Simulation summary

| crystal | symmetry | system | method | BE relative to the VBM [eV] |
|---|---|---|---|---|
| Ba₂VO₄ | P2₁/c | V 2p3/2 | r2SCAN+U | 516.05 |
| orthorhombic lanthanum indium oxide | - | In 3d5/2 | HSE06 | 439.14 |